Computed values

GGA-PBE run on cubic Hf3ZnN in Pm-3m finished: crystallographic density Dx = 12.03 g cm⁻³, cohesive energy Ec = 5.84 eV/atom, density of states at the Fermi level = 0.51 per eV per atom